Simulation summary

crystal  space group  functional  mean distance between the sodium site and the 6 closest atoms [Å]
Na5HF4  C2/m  DFT-r2SCAN  2.305